Simulation summary

compound & symmetry & system & method & remark & result \\
\hline
a-O0.6364Zr0.1818Al0.1818 & - & Co-for-Al substitution (Co_Al), site average & HSE & this method missed its lab check; a learned potential made the glass; only 3 of 6 sites gave a value & E_vert(0→+1) referenced to the valence band maximum 0.24 eV; vertical defect level below E_c, charge state 0 to +1 5.05 eV \\
Cu5Ag & Cmmm & - & r²SCAN & - & electronic DOS at the Fermi energy 0.30 per eV per atom \\
K2NaRhH6 & P-3m1 & - & r²SCAN & - & unsigned quadrupole coupling constant (QCC) of H 0.067 MHz; highest ν_NQR(H) 0.053 MHz \\
Rb2SeO2F4 & I4/mmm & - & SevenNet-0 (machine-learned potential) & - & isotropic shear modulus μ (Hill approximation) 8.28 GPa; Young's modulus (Voigt–Reuss–Hill average) 21.32 GPa; VRH Poisson's ratio 0.288; polycrystalline P-wave velocity 2.813 km/s; transverse acoustic velocity v_T in polycrystalline form 1.534 km/s; elastic-constant Debye temperature T_D 191.7 K \\
H6Li2O6Pt & #147 & holes in the valence band & HSE06 with spin–orbit coupling & The holes are so heavy that they may hop rather than move in bands, which the calculation assumes & maximum power factor divided by relaxation time at 300 K 13 ×10¹⁰ W/(m K² s); maximum power factor divided by relaxation time at 600 K 9.4 ×10¹⁰ W/(m K² s); maximum power factor divided by relaxation time at 900 K 7.0 ×10¹⁰ W/(m K² s) \\
Br6NaTl2V & #148 & - & r²SCAN+U+rVV10 & - & hole effective density of states (Nv) at 300 K 2.9e+20 cm^-3; ΔE to next VB (same spin) 0.00 eV; E_VBM − E_VBM(opposite spin) 0.23 eV \\
PdSe2(001)/AlSb(110) junction & - & - & r²SCAN+rVV10 & - & ideal work of separation (W_sep) 0.380 J/m2; minimum atom–atom distance between film and substrate 2.49 Å; interface dipole Δ 0.342 eV \\
R-3m RbPrSe2(10-14) on Fd-3m Ge(100) & - & - & r²SCAN+rVV10 with HSE06 band edges & 4f levels left out & VBO (RbPrSe2 − Ge) -1.71 eV; CBO (RbPrSe2 − Ge) 0.139 eV \\
(11-2)-oriented C3H5LiO4 surface & #14 & top layer H (out of Li2H5CO), then Li2H4CO (out of Li2H5CO) and HO3, from the bulk band edges & r²SCAN+rVV10 & - & E_vac − E_CBM 1.2 eV \\
ZrNbAl6 & P4/mmm & (112) surface & r²SCAN & - & workfunction 4.0 eV \\
HgNSi & #164 & - & r²SCAN+rVV10 & - & transport spin polarisation P_t (negative for minority spin) 0.00 %; root mean square Fermi velocity 8.73 10⁵ m/s; ω_p,min over all directions 1.01 eV; ρλ figure of merit 23.7 10⁻¹⁶ Ω m²; ρλ along the best axis 16.4 10⁻¹⁶ Ω m²; ρ_0λ along the worst transport axis 217.6 10⁻¹⁶ Ω m² \\
C8H4F3N & #14 & S-for-F substitution (S_F), Wyckoff 4e, x = 0.2, y = 0.61, z = 0.25 & r²SCAN+rVV10 with HSE06 band edges & - & donor level (+/0) above E_v 1.27 eV; donor level (+/0) below E_c 3.50 eV; acceptor level (0/−) above E_v 2.76 eV; acceptor level (0/−) below E_c 2.01 eV \\
I6RbTlV & #149 & - & r²SCAN+U+rVV10 & - & ΔH_f -0.7 eV per atom \\
KO14P4V2 & #2 & - & r²SCAN+U & - & volume per atom 13 A^3/atom \\
B2GaRu5V2 & #127 & - & r²SCAN & - & occupation n_4p per Ga atom 2.2; mean energy of the filled gallium 4p states measured from the Fermi level -3.69 eV; occupation n_2p per B atom 2.4; mean energy of the filled boron 2p states measured from the Fermi level -4.55 eV \\
IrScSi2 & #62 & - & r²SCAN & - & lightness (L*) 76; a* value -2; yellowness (b*) -1; C* (CIELAB color) 2 \\